Simulation summary

1. ytterbium telluride (YbTe$_{2}$) in #129: r2SCAN+rVV10 density ρ 8.18 g/cc, cohesive energy 3.66 eV atom⁻¹
2. Ba(PF6)2 in Pa-3: r2SCAN+rVV10 density ρ 3.45 g/cc, formation energy with respect to competing phases -35 meV/atom, cohesive energy 4.53 eV atom⁻¹
3. copper tantalum sulfide (CuTa$_{3}$S$_{6}$) in #182: r2SCAN+rVV10 density ρ 7.58 g/cc, cohesive energy 5.89 eV atom⁻¹, density of states at the Fermi level 0.50 per eV per atom
4. titanium palladium germanide (TiPdGe) in #216: r2SCAN meta-GGA density ρ 7.28 g/cc, cohesive energy 4.89 eV atom⁻¹
5. BaNi2F7 in R-3m: r2SCAN+U density ρ 4.67 g/cc, formation energy with respect to competing phases 52 meV/atom
6. strontium indium nitride (Sr$_{2}$InN) in #63: rev-vdW-DF2 density ρ 4.91 g/cc, formation energy with respect to competing phases -10 meV/atom, density of states at the Fermi level 0.42 per eV per atom
7. U$_{2}$H$_{2}$Te in #139: DFT (PBE) density ρ 12.86 g/cc, formation energy with respect to competing phases 56 meV/atom, cohesive energy 4.20 eV atom⁻¹, density of states at the Fermi level 1.22 per eV per atom
8. cesium sodium silver antimonide (CsNa$_{2}$Ag$_{3}$Sb$_{2}$) in #166: r2SCAN+rVV10 density ρ 5.40 g/cc, formation energy with respect to competing phases 11 meV/atom, cohesive energy 2.62 eV atom⁻¹
9. manganese oxide (MnO) in #143: r2SCAN+U density ρ 4.36 g/cc [observed: MnO (manganosite, Fm-3m): density 5.364 g/cm³ (printed as specific gravity)]
10. sodium thallium gallium fluoride (NaTl$_{2}$GaF$_{6}$) in #225: r2SCAN meta-GGA density ρ 6.89 g/cc, formation energy with respect to competing phases -34 meV/atom, cohesive energy 3.95 eV atom⁻¹
11. cesium iron bromide (CsFeBr$_{4}$) in #2: r2SCAN+rVV10 density ρ 4.08 g/cc, formation energy with respect to competing phases 15 meV/atom, cohesive energy 3.15 eV atom⁻¹
12. RhPb in Pm-3m: r2SCAN meta-GGA density ρ 13.76 g/cc, cohesive energy 4.04 eV atom⁻¹, density of states at the Fermi level 1.06 per eV per atom
13. cobalt zirconium tantalum telluride (Co$_{2}$ZrTa$_{2}$Te$_{4}$) in #164: r2SCAN+rVV10 density ρ 7.97 g/cc, formation energy with respect to competing phases 24 meV/atom, cohesive energy 5.29 eV atom⁻¹, density of states at the Fermi level 0.12 per eV per atom
14. ordered In$_{0.5}$Al$_{0.5}$ in #227: DFT (PBEsol) density ρ 5.457 g/cc, mean nearest-neighbour distance 3.037 angstrom, unit cell dimension a 7.015 angstrom, average nearest-neighbor distance at the 8-coordinate In site 3.037 angstrom
15. Ti6SnBAs in P-6, no spin: r2SCAN meta-GGA density ρ 5.77 g/cc, cohesive energy 5.15 eV atom⁻¹, density of states at the Fermi level 0.483 per eV per atom
16. cubic Cs2NaFeF6 in Fm-3m: DFT (PBE) density ρ 4.34 g/cc, formation energy with respect to competing phases -17 meV/atom, cohesive energy 4.05 eV atom⁻¹
17. silver copper oxide (Ag$_{2}$Cu$_{2}$O$_{3}$) in #141: DFT (PBE) density ρ 6.74 g/cc, formation energy with respect to competing phases 16 meV/atom, cohesive energy 3.42 eV atom⁻¹
18. ordered SnTe$_{0.5}$Se$_{1.5}$ in #164: r2SCAN+rVV10 density ρ 5.94 g/cc, formation energy with respect to competing phases 27 meV/atom, cohesive energy 3.28 eV atom⁻¹
19. lanthanum technetium nitride (LaTcN$_{2}$) in #123: r2SCAN+rVV10 density ρ 7.91 g/cc, formation energy with respect to competing phases -63 meV/atom, cohesive energy 6.23 eV atom⁻¹, density of states at the Fermi level 0.33 per eV per atom
20. potassium lithium iron hydride (K$_{2}$LiFeH$_{6}$) in #225: r2SCAN meta-GGA density ρ 2.14 g/cc, cohesive energy 2.40 eV atom⁻¹
21. calcium gold zinc arsenide (Ca$_{2}$Au$_{2}$ZnAs) in #26, spin-paired calculation: r2SCAN meta-GGA density ρ 8.04 g/cc, cohesive energy 3.39 eV atom⁻¹, density of states at the Fermi level 0.203 per eV per atom
22. Li$_{6}$BBiN$_{2}$ in #1: r2SCAN meta-GGA density ρ 3.51 g/cc, cohesive energy 3.55 eV atom⁻¹
23. Sc6BeZnN2 in Fm-3m: r2SCAN meta-GGA density ρ 3.70 g/cc, cohesive energy 4.89 eV atom⁻¹, density of states at the Fermi level 0.28 per eV per atom
24. calcium copper arsenide (CaCuAs) in #194: r2SCAN meta-GGA density ρ 4.99 g/cc, formation energy with respect to competing phases -87 meV/atom, cohesive energy 3.90 eV atom⁻¹